Simulation summary

Hf2Te3 (R-3, rhombohedral), neutral Hf vacancy, Wyckoff position 3a at (0, 0, 0), Hf-rich limit | r²SCAN+rVV10 | E_f: 0.08 eV
CsTiTe2 (C2/c, monoclinic), neutral Cs self-interstitial, 32-atom cell, μi = μi(pure element) | DFT-r2SCAN | E_f: 0.09 eV
Sc3AsS2 (Immm), neutral As interstitial, 30-atom cell, from the pure elements | DFT (LDA) (remark: doubtful: it includes the strain energy of another functional's geometry) | E_f: 2.89 eV
Pd3Tl2S2 (R-3m), neutral S vacancy, S-rich | DFT-r2SCAN | E_f: 2.20 eV
WPt2Cu (P4/mmm), neutral Cu-on-Pt antisite, 32-atom cell, from the pure elements | N12 (remark: doubtful: it includes the strain energy of another functional's geometry) | E_f: 0.91 eV
famatinite Cu3SbS4 (I-42m, tetragonal), neutral Cu vacancy, copper chemical potential at its upper limit | DFT-r2SCAN | E_f: 0.66 eV
antiperovskite Sc3InN (Pm-3m, cubic), neutral In vacancy, indium chemical potential at its upper limit | DFT-r2SCAN | E_f: 4.54 eV
BaCa3Al8 (Cm), neutral Ca interstitial, 36-atom cell, from the pure elements | r²SCAN+SOC (remark: doubtful: it includes the strain energy of another functional's geometry) | E_f: 3.81 eV
In4Ga2PAs5 (Pmm2, orthorhombic), neutral As vacancy (site 4 of 5), 24-atom cell, μi = μi(pure element) | DFT-r2SCAN | E_f: 2.53 eV
ScPdNiGa (F-43m, cubic), neutral Sc-on-Pd antisite defect, 32-atom cell, μi = μi(pure element) | DFT-r2SCAN | E_f: 1.65 eV
Y3ZrRh4 (P4/mmm, tetragonal), neutral Zr vacancy, 32-atom cell, μi = μi(pure element) | DFT-PBEsol | E_f: 3.40 eV
B19 WIr, neutral Ir vacancy, iridium chemical potential at its upper limit | DFT-r2SCAN | E_f: 3.87 eV